Computed values

DFT-HSE06 run on Cr3Mo3N5 (space group Cm) finished: calculated E_g = 0.0 eV